r2SCAN predicts that the Rh-Cu-Au compound RhCu₅Au₆ (space group Immm, #71) has a unit cell volume (24 atoms) of 353.8 Å³.